DFT results

Nb8Cu (I4/mmm, No. 139) by GFN1-xTB (tight binding) → lowest optical phonon at the zone centre (negative if imaginary) 54.35 cm⁻¹
BaSrIn4S4Se4 (C222, No. 21), at a pressure of 4 GPa by DFT (r2SCAN) → lowest optical phonon at the zone centre (negative if imaginary) 37.90 cm⁻¹
Mg2GaSi (Amm2, No. 38), -2.25% strain along [100], no Poisson relaxation by DFT (r2SCAN) → lowest optical phonon at the zone centre (negative if imaginary) 132.3 cm⁻¹
MgY2SiO6 (I4/m, No. 87), using the MgLa2SiO6 cell parameters by DFT-PBEsol → lowest optical phonon at the zone centre (negative if imaginary) -182.3 cm⁻¹, mean electronic relative permittivity 4.391, long-wavelength refractive index (mean over directions) 2.095, birefringence (extraordinary less ordinary index) 0.110
In3GaAs3Sb (Pmm2, No. 25) by hybrid DFT (HSE06) → lowest optical phonon at the zone centre (negative if imaginary) 44.57 cm⁻¹
Rb2CdF6 (Fm-3m, No. 225) by DFT (r2SCAN) → lowest optical phonon at the zone centre (negative if imaginary) 79.19 cm⁻¹
TiCuAl2 (I-4m2, No. 119) by GAM → lowest optical phonon at the zone centre (negative if imaginary) 198.9 cm⁻¹
Bi2Si2O7 (C2/m, No. 12) by DFT-PBEsol → lowest optical phonon at the zone centre (negative if imaginary) 58.65 cm⁻¹, mean electronic relative permittivity 4.306, long-wavelength refractive index (mean over directions) 2.075
Sr5CaAg4Zn2 (C2/m, No. 12) by DFT-PBEsol → lowest optical phonon at the zone centre (negative if imaginary) 31.85 cm⁻¹
SrCo2Pb2 (I4/mmm, No. 139) by DFT (r2SCAN) → lowest optical phonon at the zone centre (negative if imaginary) 56.13 cm⁻¹
Cd2Sn2S3Se (R3m) by optB88-vdW → lowest optical phonon at the zone centre (negative if imaginary) 47.36 cm⁻¹
K2HfTeO6 (Fm-3m, No. 225) by r2SCAN+D3(BJ) → lowest optical phonon at the zone centre (negative if imaginary) 143.7 cm⁻¹, mean electronic relative permittivity 3.842, long-wavelength refractive index (mean over directions) 1.960, birefringence (extraordinary less ordinary index) 0.000
Li2Ta2SeS3 (P3m1, No. 156), -0.75% [1-100] uniaxial strain by DFT-PBEsol → lowest optical phonon at the zone centre (negative if imaginary) 45.07 cm⁻¹, mean electronic relative permittivity 11.79, long-wavelength refractive index (mean over directions) 3.434
L12 Fe3Pt (Pm-3m, No. 221), +1.5% isotropic strain within the (111) plane by DFT-PBEsol → lowest optical phonon at the zone centre (negative if imaginary) 134.5 cm⁻¹
Sr5ZnO6 (C2/m, No. 12) by DFT-PBEsol → lowest optical phonon at the zone centre (negative if imaginary) -112.9 cm⁻¹, mean electronic relative permittivity 4.160, long-wavelength refractive index (mean over directions) 2.039
Ba2AsPS6 (R3, No. 146), using the Ca2AsPS6 cell parameters by MACE-MPA-0+D3(BJ) (machine-learned potential) → lowest optical phonon at the zone centre (negative if imaginary) -86.83 cm⁻¹
AcLaTl2Se2S2 (P2/m, No. 10), +2.25% shear deformation between [010] and [100] by DFT-PBEsol → lowest optical phonon at the zone centre (negative if imaginary) 18.47 cm⁻¹, mean electronic relative permittivity 7.480, long-wavelength refractive index (mean over directions) 2.735
2H delafossite silver aluminate by DFT-PBEsol → lowest optical phonon at the zone centre (negative if imaginary) 50.85 cm⁻¹, mean lattice thermal conductivity at 300 K 41.64 W/(m K), lattice thermal conductivity across the c axis at 300 K 45.29 W/(m K), lattice thermal conductivity along the c axis at 300 K 34.35 W/(m K), mean lattice thermal conductivity at 300 K with a single isotope of each element 42.17 W/(m K)
In3GaN4 (Pm, No. 6) by PET-MAD-S 1.6+D3(BJ) (machine-learned potential) → lowest optical phonon at the zone centre (negative if imaginary) 86.48 cm⁻¹
Mg2Al2S2Se3 (P-3m1, No. 164) by vdW-DF-C09 → lowest optical phonon at the zone centre (negative if imaginary) 37.08 cm⁻¹
CaSbO2Cl (P21/m, No. 11), (001) in-plane biaxial strain of +2%, no out-of-plane cell relaxation by DFT (r2SCAN) → lowest optical phonon at the zone centre (negative if imaginary) 78.61 cm⁻¹, mean electronic relative permittivity 3.568, long-wavelength refractive index (mean over directions) 1.889
Zn2Sc3InO8 (R-3m, No. 166) by r2SCAN+D3(BJ)-ATM → lowest optical phonon at the zone centre (negative if imaginary) 96.16 cm⁻¹, mean electronic relative permittivity 4.119, long-wavelength refractive index (mean over directions) 2.030, birefringence (extraordinary less ordinary index) -0.012
AlN (Fm-3m), -1% biaxial strain in the (110) plane by DFT (r2SCAN) → lowest optical phonon at the zone centre (negative if imaginary) 485.2 cm⁻¹, mean lattice thermal conductivity at 300 K 95.35 W/(m K), mean lattice thermal conductivity at 300 K with a single isotope of each element 95.44 W/(m K) [experiment: unstrained AlN (phase not stated): thermal conductivity 185 W/(m K) (ceramic, sintered with 5% YF3, yttrium aluminate second phase)]
CdHgSeTe (R3m), +3% biaxial strain in the (0001) plane, other dimensions held by DFT-PBEsol → lowest optical phonon at the zone centre (negative if imaginary) 21.64 cm⁻¹